Computed values

monoclinic Ca8RhSn2 (C2/m, No. 12) was studied in DFT (r2SCAN), where its Drude plasma energy ħΩ_p equals 1.76 eV, its r.m.s. Fermi speed equals 2.73 ×10⁵ m/s, its product of resistivity and mean free path equals 49.6 ×10⁻¹⁶ Ω m², its minimum plasma frequency equals 1.19 eV, its maximum plasma energy ħω_p equals 2.18 eV and its ρ × λ (best axis) equals 38.2 ×10⁻¹⁶ Ω m².

tetragonal Zr2Al (I4/mcm, No. 140) was studied in DFT (r2SCAN), where its number of 4d electrons per zirconium atom in filled states equals 3.0, its barycentre of the filled part of the Zr 4d band referenced to the Fermi energy equals -1.00 eV, its number of 3p electrons per aluminum atom in filled states equals 2.4 and its barycentre of the filled part of the Al 3p band referenced to the Fermi energy equals -1.89 eV.

triclinic Be2Al4GeSiN8 (010) (P1, No. 1) was studied in DFT (r2SCAN), where its surface formation energy equals 1.8 J/m².

Within r2SCAN+rVV10, Nb3Ge (100)/Ge2Sb2Te5 (0001), lattice match 2 (remark: this method failed a lab check: work of separation) is found to have a work of separation W_sep of 2.25 J/m².

Within r2SCAN+rVV10, PtP2 (100)/SrTiO3 (100) is found to have a work of separation W_sep of 1.07 J/m², a d_min (film–substrate) of 1.63 angstrom and an interface dipole potential of 1.56 eV.

Within r2SCAN+rVV10, orthorhombic CsCu2VTe4 (Ama2, No. 40) is found to have a computed band gap of 0.7 eV.

orthorhombic Ba2ScBiPb2O9 (Cmmm, No. 65) (in the unit cell of Ba2ScBiTi2O9) was studied in optB88-vdW (remark: doubtful), where its hole conductivity effective mass (directional harmonic mean) equals 0.949 m_0.

Within r2SCAN with HSE06 band edges, the point defect F_Se in monoclinic Ag2Al2SeS3 (C2, No. 5) (optimal growth conditions for forming the defect) is found to have a formation energy in the +1 charge state with the Fermi level at the valence band maximum of 0.17 eV, a formation energy in the 0 charge state with the Fermi level at the valence band maximum of 2.79 eV and a formation energy in the -1 charge state with the Fermi level at the valence band maximum of 4.50 eV.

Within r2SCAN + SOC, tetragonal CaAl2Te4 (P4/nbm, No. 125) is found to have a Seebeck tensor component Saa at 900 K without doping of -366 μV K⁻¹ and a Seebeck coefficient along c at zero doping and T = 900 K of -484 μV K⁻¹.

rhombohedral CeZnPN (R-3m, No. 166) was studied in r2SCAN shifted to the HSE06 gap, where its computed optical absorption onset relative to Eg equals 0.25 eV, its direct-transition absorption onset at α = 10 × 10⁴ cm⁻¹ equals 1.72 eV, its direct absorption coefficient at 589 nm equals 37 per μm and its ideal solar cell efficiency for a 0.5 μm thick absorber with direct absorption only equals 26.7 %.

CaSn0.75Ti0.25O3/LaGa0.75Sc0.25O3 on LaGa0.75Sc0.25O3(001) was studied in a dielectric-dependent hybrid + SOC (remark: this method failed a lab check: barrier for electrons), where its band offset CBM(LaGa0.75Sc0.25O3) − CBM(CaSn0.75Ti0.25O3) equals 1.314 eV.

rhombohedral ThB2C (R-3m, No. 166) was studied in DFT (r2SCAN), where its absorption cross section per particle volume (C_abs/V) for a small sphere immersed in water, 400 to 700 nm equals 14 μm²/μm³ and its absorption cross section per particle volume (C_abs/V) for a small sphere immersed in water, 700 to 1350 nm equals 5.7 μm²/μm³.

CsRbSeF6 (P3m1) was studied in DFT (r2SCAN), where its computed direct band gap equals 5.02 eV.

Within DFT (r2SCAN), HfCu8Au3 (R3m) is found to have an ε″ (interband, 0.5 eV) of 148, an ε″ (interband, 0.75 eV) of 93, an ε″ (interband, 1 eV) of 49, an ε″ (interband, 1.25 eV) of 34, an ε″ (interband, 1.5 eV) of 20 and an ε″ (interband, 2 eV) of 19.

tetragonal CdSiN2 (I-42d, No. 122) was studied in hybrid DFT (HSE06), where its calculated density equals 5.973 g/cm3, its mean NN distance equals 1.878 angstrom, its lattice parameter a equals 4.785 angstrom, its cell length c equals 8.184 angstrom and its average nearest-neighbor distance around Si (CN = 4) equals 1.747 angstrom.

Within DFT (r2SCAN), monoclinic CuAuF6 (P21/c, No. 14) is found to have a C46 of -3.5 GPa.